DFT results

[DFT-r2SCAN] BaY₂NiO₅ (#71): B0 = 146 GPa
[DFT-r2SCAN] Ba₈InSn₂ (#71): net magnetization = 0.23 μB per atom
[r2SCAN+rVV10] U₂SeS₃ (#166): net magnetization = 0.67 μB per atom
[DFT-r2SCAN] Hg₂ZnSeTe₂ (#156), at 6 GPa: atomic volume = 28.1 Å3/atom
[MVS] Ba₃Cu₂Cd₂As₄ (#164): mh* (harmonic average over directions) = 0.221 m_0
[r2SCAN+rVV10] RuPtSb₆ (#12): B0 = 103 GPa
[DFT-HSE06] Y₂Cu₃Zn (#166): formation energy from the elements = -0.20 eV atom⁻¹
[DFT-HSE06] Nd₄Cu₂O₇ (#12), electrons in the conduction band: maximum power factor per unit relaxation time (PF/τ) at 300 K = 8.9 ×10¹⁰ W/(m K² s), maximum power factor per unit relaxation time (PF/τ) at 600 K = 23 ×10¹⁰ W/(m K² s), maximum power factor per unit relaxation time (PF/τ) at 900 K = 40 ×10¹⁰ W/(m K² s)
[r2SCAN with HSE06 band edges] chalcopyrite CdSiP₂, silicon-on-phosphorus antisite: 300 K emission peak width (FWHM) for capture of a CBM electron by the 0 charge state = 0.24 eV
[DFT-r2SCAN] YGa2Bi (P4/mmm): elastic stiffness constant C11 = 95.0 GPa, elastic stiffness constant C12 = 50.8 GPa, elastic stiffness constant C13 = 43.7 GPa, elastic stiffness constant C33 = 96.6 GPa, elastic stiffness constant C44 = 39.7 GPa, elastic stiffness constant C66 = 26.8 GPa
[DFT-r2SCAN] ScPt3 on SiGe(001): interface energy E_int = -0.01 J/m²
[DFT-HSE06] Ti₃Ru₄Ni₂Al₃ (#164), P-3m1 order with 67% unlike pairs: computed energy gap = 0.00 eV
[r2SCAN+rVV10] Na4HgI4 (I4/m): ab-plane hole mass = 2.6 m_0, hole effective mass along the c axis = 3.0 m_0
[DFT-r2SCAN] Li₂Ba₂UO₆ (#166): absolute value of the nuclear quadrupole coupling constant of barium = 31.8 MHz, highest-frequency Ba NQR line = 15.9 MHz, zz component of the U electric-field-gradient tensor in its principal axis system = -46.0 ×10²¹ V/m², (Vxx − Vyy)/Vzz at the U site = 0.00, zz component of the O electric-field-gradient tensor in its principal axis system = -0.90 ×10²¹ V/m², (Vxx − Vyy)/Vzz at the O site = 0.49
[OFR2] CaPtGa6 (P4/mmm), +1% biaxial strain in the (001) plane: D(E) averaged from about 0.2 eV below to about 0.2 eV above EF = 0.275 states/eV per atom
[DFT-r2SCAN] TiAlC₂ (#156), on the lattice of WAlC2: ⟨dNN⟩ = 2.005 Å, average of the 4 shortest interatomic distances from the Ti site = 2.025 Å
[DFT-r2SCAN] MnRhGa (#194): Mn 3d partial density of states at the Fermi level per eV per Mn atom = 0.31, Rh 4d partial density of states at the Fermi level per eV per Rh atom = 0.42, Ga 4s partial density of states at the Fermi level per eV per Ga atom = 0.031, Ga 4p partial density of states at the Fermi level per eV per Ga atom = 0.29
[DFT-HSE06] Mg(SCN)2·4H2O (P21/c): computed lowest direct bandgap = 5.39 eV, computed electronic band gap Eg with SOC included = 5.39 eV
[DFT-r2SCAN] Mg₅WC₄ (#59), (0 2 1)-oriented surface: surface formation energy = 1.61 J/m²
[DFT-r2SCAN] La3Ag2Ga3 (Cmcm): atomic volume = 24.9 Å3/atom
[PBE0] wurtzite AlN, yttrium-nitrogen pair (Y_Al–Nᵢ): Eb for Y_Al⁺¹ + Nᵢ⁺² → (Y_Al-Nᵢ)⁺³ (positive if bound) = 0.30 eV, Eb for Y_Al⁰ + Nᵢ⁺² → (Y_Al-Nᵢ)⁺² (positive if bound) = 0.19 eV, Eb for Y_Al⁰ + Nᵢ⁺¹ → (Y_Al-Nᵢ)⁺¹ (positive if bound) = 0.06 eV, Eb for Y_Al⁰ + Nᵢ⁰ → (Y_Al-Nᵢ)⁰ (positive if bound) = 0.46 eV, Eb for Y_Al⁰ + Nᵢ⁻¹ → (Y_Al-Nᵢ)⁻¹ (positive if bound) = 0.55 eV, Eb for Y_Al⁰ + Nᵢ⁻³ → (Y_Al-Nᵢ)⁻³ (positive if bound) = 0.92 eV
[r2SCAN with HSE06 band edges] K7BaY2B15O30 (R32), F on O's site, site 18f at 0.04 0.15 0.63: E_ZPL (hole capture, initial charge 0) = 5.07 eV, Franck-Condon shift dFC for capture of a hole by a center of charge 0 = 2.40 eV, mean phonon energy ħω for hole capture at q = 0 = 93 meV, lower bound on the electron–phonon coupling strength (Huang–Rhys S) for hole capture at defect charge 0 = 25.8, classical hole capture barrier from the configuration coordinate diagram (initial charge 0) = 0.74 eV, Eem (radiative h⁺ capture, initial charge 0) = 2.67 eV
[DFT-PBEsol] Hf₂Zr₄MnSn₂ (#38): lowest zone-center optical phonon frequency (negative if imaginary) = 53.58 cm-1
[DFT-r2SCAN] Sc4AuC2Sb (P-6m2): average interband contribution to Im(ε) in the 800–2500 nm range = 22